Calculated properties

BiXeF7 (space group P21/c) / r2SCAN+rVV10 / nearest-neighbour Xe–F distance: 1.93 Å / nearest-neighbour Bi–F distance: 1.98 Å
alpha-Al2O3 (space group R-3c), Y on Al's site next to a vacancy of O / DFT-r2SCAN / lowest energy found at a separation of 3.22 Å relative to the nearest-neighbor pair (charge state +2): 0.98 eV / lowest energy found at a separation of 3.43 Å relative to the nearest-neighbor pair (charge state +2): 1.09 eV / lowest energy found at a separation of 3.56 Å relative to the nearest-neighbor pair (charge state +2): 0.90 eV / lowest energy found at a separation of 3.86 Å relative to the nearest-neighbor pair (charge state +2): 0.74 eV / lowest energy found at a separation of 4.16 Å relative to the nearest-neighbor pair (charge state +2): 0.27 eV / lowest energy found at a separation of 4.33 Å relative to the nearest-neighbor pair (charge state +2): 0.67 eV